Calculated properties

Compound; Space group; Method; Remark; Result
SrMg30NiO32; P4/mmm; r²SCAN+U; -; unit-cell volume (Z = 1) 612.5 Å³
TiIr2RhAl4; R-3m; PET-OMat-S (machine-learned potential); not the ground state; "conventional cell volume (hexagonal axes, Z = 3) 341.8 Å³; volume per atom 14.24 Å³"